Simulation summary

formula, symmetry, method, result
Ag6 Au1, "R-3m, rhombohedral", r²SCAN, number of electrons in occupied 4d states per Ag atom 9.9; occupied Ag 4d band centre relative to E_F -4.72 eV; number of electrons in occupied 5d states per Au atom 9.8; occupied Au 5d band centre relative to E_F -4.31 eV
Sr2Ag2USe5, C2/m, r2SCAN+rVV10, number of electrons in occupied 4d states per Ag atom 9.8; mean energy of the filled silver 4d states measured from the valence band edge -4.07 eV; number of electrons in occupied 6d states per U atom 2.4; number of electrons in occupied 5f states per U atom 3.0; mean energy of the filled uranium 5f states measured from the valence band edge -0.84 eV; number of electrons in occupied 4p states per Se atom 4.9
F8 K1 Pu2, "C2/m, monoclinic", r2SCAN+U, number of electrons in occupied 3p states per K atom 6.0; occupied K 3p band centre relative to E_F -12.90 eV; number of electrons in occupied 6d states per Pu atom 1.0; occupied Pu 6d band centre relative to E_F -6.17 eV; number of electrons in occupied 5f states per Pu atom 4.8; occupied Pu 5f band centre relative to E_F -2.28 eV
Pt2 Y1 Zn9, "I41/amd, tetragonal", r²SCAN, number of electrons in occupied 4d states per Y atom 2.7; occupied Y 4d band centre relative to E_F -2.21 eV; number of electrons in occupied 5d states per Pt atom 9.4; occupied Pt 5d band centre relative to E_F -3.54 eV; number of electrons in occupied 3d states per Zn atom 10; occupied Zn 3d band centre relative to E_F -7.53 eV
ordered Ba0.75Sr0.25Pt2, "R3m, rhombohedral", r²SCAN, number of electrons in occupied 5p states per Ba atom 5.9; occupied Ba 5p band centre relative to E_F -13.60 eV; number of electrons in occupied 5d states per Pt atom 9.2; occupied Pt 5d band centre relative to E_F -3.09 eV
La7Co2Ag2, Imm2, r²SCAN, number of electrons in occupied 5d states per La atom 2.3; occupied La 5d band centre relative to E_F -1.37 eV; number of electrons in occupied 4f states per La atom 0.1; occupied La 4f band centre relative to E_F -1.14 eV; number of electrons in occupied 3d states per Co atom 7.9; occupied Co 3d band centre relative to E_F -1.43 eV
F2 Mg1 O2, "C2/m, monoclinic", r2SCAN+rVV10, number of electrons in occupied 2p states per O atom 3.7; mean energy of the filled oxygen 2p states measured from the valence band edge -4.78 eV; number of electrons in occupied 2p states per F atom 5.8; mean energy of the filled fluorine 2p states measured from the valence band edge -4.13 eV
Cr2MnCo5, I4/mmm, r²SCAN, number of electrons in occupied 3d states per Cr atom 5.1; occupied Cr 3d band centre relative to E_F -2.23 eV; number of electrons in occupied 3d states per Mn atom 5.8; occupied Mn 3d band centre relative to E_F -2.39 eV; number of electrons in occupied 3d states per Co atom 7.7; occupied Co 3d band centre relative to E_F -2.70 eV
Mg2 Mn1 Te3, "Cc, monoclinic", r2SCAN+rVV10, number of electrons in occupied 3d states per Mn atom 5.4; mean energy of the filled manganese 3d states measured from the valence band edge -2.61 eV; number of electrons in occupied 5s states per Te atom 1.8; mean energy of the filled tellurium 5s states measured from the valence band edge -10.18 eV; number of electrons in occupied 5p states per Te atom 5.2; mean energy of the filled tellurium 5p states measured from the valence band edge -1.71 eV
Au1 Ba2 Ga7, "P4mm, tetragonal", r²SCAN, number of electrons in occupied 4p states per Ga atom 2.3; occupied Ga 4p band centre relative to E_F -3.09 eV
Cu3 F12 Rb2 Zn1, "R-3m, rhombohedral", r²SCAN, number of electrons in occupied 2p states per F atom 5.7; occupied F 2p band centre relative to E_F -3.95 eV
Ir1 Rh2 V1, "Amm2, orthorhombic", r²SCAN, number of electrons in occupied 3d states per V atom 3.8; occupied V 3d band centre relative to E_F -2.31 eV; number of electrons in occupied 4d states per Rh atom 8.2; occupied Rh 4d band centre relative to E_F -3.32 eV; number of electrons in occupied 5d states per Ir atom 7.8; occupied Ir 5d band centre relative to E_F -3.67 eV